Calculated properties

With PET-OMat-S (machine-learned potential), we obtain for NbCoP in P-62m a volume of the conventional unit cell of 117.1 Å³ and a number of formula units Z of 3.
Calculations on Mn2PtCu in F222 with GGA-PBEsol (remark: not the ground state) yield a volume of the conventional unit cell (16 atoms) of 213.0 Å³.
Calculations on Mn5Fe2S8 in P-42m with r²SCAN+rVV10 yield a volume of the conventional unit cell of 314.5 Å³ and a number of atoms in the cell of 15.
Calculations on SnVO4 in Cmmm with r²SCAN+U yield a volume of the conventional unit cell (12 atoms) of 131.3 Å³ and a volume per atom of 10.94 Å³.
Calculations on CsGeTeS2 in P1 with r²SCAN+SOC yield a volume of the conventional unit cell of 361.1 Å³ and a number of formula units Z of 2.
With GGA-PBEsol, we obtain for TiRuCN in P-3m1 a volume of the conventional unit cell of 78.42 Å³ and a number of formula units Z of 2.
With r²SCAN, we obtain for NaWO3 in Pm-3m a volume of the conventional unit cell of 58.25 Å³ and a number of formula units Z of 1.
Calculations on Cr7MoN8 in Cm with MACE-MPA-0 (machine-learned potential) yield a volume of the conventional unit cell of 271.6 Å³ and a number of atoms in the cell of 32.
With vdW-DF3-opt1, we obtain for Pd5Ag in P4/mmm a volume of the conventional unit cell of 90.42 Å³ and a number of atoms in the cell of 6.
With GGA-PBEsol, we obtain for Ag2PbGeSe4 in Ama2 a volume of the conventional unit cell of 775.7 Å³ and a number of atoms in the cell of 32.
Calculations on Mg8CuAuO10 in P4/m with GGA-PBEsol yield a volume of the conventional unit cell of 195.4 Å³, a number of formula units Z of 1 and a volume per atom of 9.772 Å³.
With r²SCAN, we obtain for Zn3S2Se in P31m a volume of the conventional unit cell (12 atoms) of 247.2 Å³.
With r²SCAN, we obtain for LaC9 in P-3m1 a volume of the conventional unit cell (20 atoms) of 211.6 Å³ and a volume per atom of 10.58 Å³.
Calculations on PaMn2Ge2 in I4/mmm with r²SCAN yield a volume of the conventional unit cell (10 atoms) of 178.3 Å³.
Calculations on LiGa(CO3)2 in R-3 with r²SCAN yield a volume of the conventional unit cell (hexagonal axes, Z = 3) of 269.1 Å³.
Calculations on K2WCl6 in Fm-3m with PET-MAD-S 1.6 (machine-learned potential) yield a volume of the conventional unit cell (Z = 4) of 922.4 Å³.
With GGA-PBEsol, we obtain for TaIrRhNi in Pmmm a volume of the conventional unit cell of 54.78 Å³, a number of atoms in the cell of 4 and a volume per atom of 13.70 Å³.
Calculations on Pb3O2Se in Cmcm with r²SCAN+rVV10 yield a volume of the conventional unit cell (Z = 4) of 566.9 Å³.
With LDA+U, we obtain for cubic perovskite LaTiO3 a volume of the conventional unit cell of 58.37 Å³, a number of atoms in the cell of 5 and a volume per atom of 11.67 Å³.
With r²SCAN, we obtain for AgSc(SeO4)2 in R-3 a volume of the conventional unit cell (hexagonal axes, Z = 3) of 478.8 Å³.
With rVV10, we obtain for C13H6F4O4S in P2_12_12_1 a volume of the conventional unit cell of 1188 Å³ and a number of atoms in the cell of 112.
With r²SCAN, we obtain for Zr5AlC2 in P-6m2 a volume of the conventional unit cell (8 atoms) of 144.8 Å³.
Calculations on SrCdSi2P4 in I-4 with r²SCAN yield a volume of the conventional unit cell (Z = 2) of 353.0 Å³.
With LDA, we obtain for ScGe2SbS5 in P3m1 a volume of the conventional unit cell of 180.3 Å³ and a number of atoms in the cell of 9.